Simulation summary

Within rVV10, GeBi2Te4 (R-3m) is found to have a cell volume (hexagonal axes) of 712.3 Å³ and a number of formula units Z of 3.
orthorhombic CuCaNaCl₄ (Pnma, No. 62) was studied in r2SCAN meta-GGA, where its volume of the unit cell equals 690.8 Å³, its number of atoms in the cell equals 28 and its volume per atom equals 24.67 Å³.
monoclinic P₂Se (P2₁/m, No. 11) was studied in BEEF-vdW, where its unit cell volume (6 atoms) equals 140.7 Å³.
Within DFT-LDA, tetragonal Na₂CsAsSe₄ (I-42m, No. 121) is found to have a cell volume of 473.0 Å³ and a number of atoms in the cell of 16.
Within SCAN, monoclinic WTiCN (Cm, No. 8) is found to have a unit cell volume (Z = 6) of 240.2 Å³.
triclinic PdHg₇Ag₁₆Ge₈S₃₂ (P1, No. 1) was studied in r2SCANh, where its cell volume (64 atoms) equals 1462 Å³.
monoclinic Ti₁₂CuN₁₀ (P2/m, No. 10) was studied in r2SCAN meta-GGA, where its cell volume V equals 237.6 Å³ and its number of formula units Z equals 1.
Rb2LiRhBr6 (P-3m1) was studied in WC, where its unit cell volume (Z = 1) equals 297.7 Å³.
Within SevenNet-l3i5 (machine-learned potential), rock-salt HfC (Fm-3m) is found to have a unit-cell volume (Z = 4) of 100.6 Å³ and a volume per atom of 12.57 Å³.
TcIr8 (I4/mmm) was studied in r2SCAN+rVV10, where its unit cell volume equals 253.1 Å³, its number of formula units Z equals 2 and its volume per atom equals 14.06 Å³.
Within TM, MgVN2 (R-3m) is found to have a volume of the conventional unit cell (hexagonal axes) of 109.3 Å³ and a number of formula units Z of 3.
tetragonal AlNi₆Co (P4/mmm, No. 123) was studied in r2SCAN meta-GGA, where its unit cell volume (8 atoms) equals 86.40 Å³.
hcp Ti was studied in MACE-MPA-0 (machine-learned potential), where its unit cell volume equals 34.56 Å³, its number of atoms in the cell equals 2 and its volume per atom equals 17.28 Å³.
rhombohedral Y₄Se₃ (R-3m, No. 166) was studied in DFT (PBE), where its conventional cell volume (hexagonal axes, 21 atoms) equals 545.4 Å³.
cubic SnNa₂Cl₆ (Fm-3m, No. 225) was studied in DFT (PBEsol), where its unit-cell volume (36 atoms) equals 930.7 Å³.
Ir2CuNiAl4 (C222) was studied in DFT (PBEsol), where its volume of the unit cell equals 209.1 Å³ and its number of formula units Z equals 2.
hexagonal AlTa₃ (P6₃/mmc, No. 194) was studied in MACE-MPA-0 (machine-learned potential), where its cell volume equals 138.7 Å³, its number of formula units Z equals 2 and its volume per atom equals 17.34 Å³.
rhombohedral Sn₃Ge₆C (R3m, No. 160) was studied in DFT (PBEsol), where its cell volume V (hexagonal axes, 30 atoms) equals 718.3 Å³.
Within PET-OMat-S (machine-learned potential), tetragonal HgRhZr₂ (P4/mmm, No. 123) is found to have a cell volume (4 atoms) of 78.80 Å³ and a volume per atom of 19.70 Å³.
Within r2SCAN meta-GGA, tetragonal Zn₅Ag₂Ni (I4/mmm, No. 139) is found to have a volume of the conventional unit cell of 225.2 Å³, a number of formula units Z of 2 and a volume per atom of 14.08 Å³.
monoclinic WPb₂O₅ (C2/c, No. 15) was studied in r2SCAN meta-GGA, where its unit cell volume (Z = 4) equals 469.1 Å³.
CaF2 (Fm-3m) was studied in PBE+D3, where its unit-cell volume (Z = 4) equals 165.3 Å³.
Within r2SCAN meta-GGA, Mg13Mn (C2/m) is found to have a unit cell volume (Z = 2) of 621.3 Å³ and a volume per atom of 22.19 Å³.
Within DFT (PBEsol), Ca3ScNBi2 (Immm) is found to have a unit-cell volume of 342.2 Å³ and a number of formula units Z of 2.
rhombohedral Al₂Cd₃Te₆ (R3, No. 146) was studied in DFT-LDA, where its conventional cell volume (hexagonal axes, 33 atoms) equals 1048 Å³.
Within r2SCAN meta-GGA, monoclinic CoGeSe (P2₁, No. 4) is found to have a volume of the unit cell of 189.4 Å³, a number of atoms in the cell of 12 and a volume per atom of 15.78 Å³.
Within DFT (PBEsol), orthorhombic AgAlCu₆ (Cmmm, No. 65) (remark: doubtful: it relaxed to a cell whose proportions differ from the given one's by over 8%) is found to have a cell volume V of 198.6 Å³ and a number of atoms in the cell of 16.
rhombohedral Pd₇Ru₉As₄₈ (R-3, No. 148) was studied in r2SCAN meta-GGA, where its volume of the conventional unit cell (hexagonal axes, 192 atoms) equals 3750 Å³.
trigonal Bi₂Cs₃I₆Cl₃ (P-3m1, No. 164) was studied in rev-vdW-DF2, where its volume of the conventional unit cell equals 586.9 Å³ and its number of atoms in the cell equals 14.
tetragonal AlCu₂Ni₆ (P4₂/mnm, No. 136) was studied in r2SCAN meta-GGA, where its conventional cell volume equals 195.8 Å³ and its number of formula units Z equals 2.
Within rSCAN, tetragonal SnC (P4₂/mnm, No. 136) is found to have a cell volume (8 atoms) of 134.5 Å³.
orthorhombic AlGa₃P₂As₂ (Fmm2, No. 42) was studied in DFT-LDA, where its cell volume V equals 677.4 Å³ and its number of formula units Z equals 4.